DFT results

Q: What does r2SCAN+rVV10 give for tetragonal Ag₂MgSiTe₄ (space group I4̄2m, tetragonal) (remark: without LO-TO splitting)?
A: The highest zone-center phonon frequency is 354 cm⁻¹.